According to rev-vdW-DF2, WC-type ruthenium monoboride has a lowest optical phonon at the zone centre (negative if imaginary) of 534.7 cm⁻¹.